Computed values

Q: What does r²SCAN+rVV10 give for tricalcium uranate [R3̄, rhombohedral]?
A: The net magnetic moment is 0.00 μB/formula unit.

Q: What does r²SCAN give for iron osmium arsenide (FeOs₂As₆) [Pnnm, orthorhombic]?
A: The net magnetic moment is 0.00 μB/formula unit.

Q: What does GGA-PBEsol give for Mn₄Fe₄CO [Pmmm, orthorhombic] (remark: another spin order may be lower)?
A: The net magnetic moment is 18.41 μB/formula unit.

Task: estimate the r²SCAN result for molybdenum(III) bromide [C2/m, monoclinic].
Answer: net magnetic moment 0.00 μB/formula unit

Q: What does GGA-PBE give for scandium technetium hydride (Sc₂TcH₂) [I4/mmm, tetragonal]?
A: The net magnetic moment is 0.00 μB/formula unit.

Task: estimate the HSEsol result for CuSiB6 [Cmce].
Answer: net magnetic moment 0.00 μB/formula unit

Task: estimate the rev-vdW-DF2+SOC result for MnSe [P-3m1] (remark: not the ground state).
Answer: net magnetic moment 2.37 μB/formula unit

Q: What does GGA-PBE give for lithium magnesium platinum phosphide (LiMgPtP) [P6₃mc, hexagonal]?
A: The net magnetic moment is 0.00 μB/formula unit.

Q: What does GGA-PBE give for Mn₆Cd₂CN [P4/mmm, tetragonal] (remark: another spin order may be lower)?
A: The net magnetic moment is 18.18 μB/formula unit.

Task: estimate the r²SCAN result for titanium germanide (Ti₂Ge) [Pnma, orthorhombic] (remark: the magnetic order is undecided).
Answer: net magnetic moment 0.00 μB/formula unit

Q: What does r²SCAN+U give for GeVO₄ [Cmmm, orthorhombic]?
A: The net magnetic moment is 0.00 μB/formula unit.

Q: What does WC give for ruthenium gold fluoride (RuAuF₆) [R3̄m, rhombohedral] (remark: another spin order may be lower)?
A: The net magnetic moment is 2.99 μB/formula unit.

Q: What does r²SCAN give for intermetallic NiRh₃ [P6₃/mmc, hexagonal]?
A: The net magnetic moment is 3.2 μB/formula unit.

Q: What does r²SCAN give for intermetallic HfFe₃ [R3̄m, rhombohedral]?
A: The net magnetic moment is 6.47 μB/formula unit.

Task: estimate the r²SCAN result for cubic SrRuO3 [Pm-3m].
Answer: net magnetic moment 2.11 μB/formula unit

Task: estimate the TASK result for calcium vanadium oxide (Ca₂VO₃) [C2/m, monoclinic].
Answer: net magnetic moment 0.00 μB/formula unit

Task: estimate the r²SCAN+rVV10 result for CuAgCoBr4 [I-4] (remark: another spin order may be lower).
Answer: net magnetic moment 3.00 μB/formula unit

Q: What does r²SCAN give for Y2Bi12HfOsO24 [R-3]?
A: The net magnetic moment is 0.00 μB/formula unit.

Q: What does r²SCAN give for FeRh2Cd [Fm-3m]?
A: The net magnetic moment is 4.6 μB/formula unit.

Task: estimate the r²SCAN result for barium copper ruthenium oxide (Ba₂CuRuO₆) [I4/mmm, tetragonal].
Answer: net magnetic moment 0.00 μB/formula unit

Task: estimate the r²SCAN result for LiNiTiO4 [C2/c] (remark: other calculations of this phase find no net moment).
Answer: net magnetic moment 1.00 μB/formula unit

Task: estimate the GGA-PBE result for yttrium iron silicide (YFe₄Si) [P6/mmm, hexagonal].
Answer: net magnetic moment 0.00 μB/formula unit

Task: estimate the PBEsol+SOC result for intermetallic Fe₂NiSn [F4̄3m, cubic] (remark: another spin order may be lower).
Answer: net magnetic moment 5.13 μB/formula unit

Q: What does r²SCAN give for Mg2Ir2SbAs [P-4m2]?
A: The net magnetic moment is 0.00 μB/formula unit.

Q: What does r²SCAN give for lutetium manganese phosphide (LuMn₄P₂) [P4₂/mnm, tetragonal]?
A: The net magnetic moment is 0.00 μB/formula unit.

Q: What does v2-sregTM give for intermetallic Ru₅NiCu₄ [P3m1, trigonal] (remark: another spin order may be lower)?
A: The net magnetic moment is 1.22 μB/formula unit.

Task: estimate the r²SCAN result for titanium palladium nickel boride (Ti₂Pd₄Ni₂B) [I4/mmm, tetragonal] (remark: another spin order may be lower).
Answer: net magnetic moment 2.92 μB/formula unit

Q: What does r²SCAN+U give for Ni2CrO2(BO3) [Pbam]?
A: The net magnetic moment is 0.00 μB/formula unit.

Q: What does r²SCANh give for Ca₈Ni₁₅SiO₂₄(O₂)₈ [Pm, monoclinic] (remark: the magnetic order is undecided)?
A: The net magnetic moment is 2.00 μB/formula unit.

Q: What does GGA-PBEsol give for cobalt nickel hydride (CoNiH₂) [P4/mmm, tetragonal] (remark: other calculations of this phase find no net moment)?
A: The net magnetic moment is 1.22 μB/formula unit.

Q: What does r²SCAN give for cobalt ruthenium boride (CoRuB₂) [Pmn2₁, orthorhombic] (remark: the magnetic order is undecided)?
A: The net magnetic moment is 0.00 μB/formula unit.

Q: What does PBEsol+SOC give for Ir4Co [R-3m]?
A: The net magnetic moment is 1.65 μB/formula unit.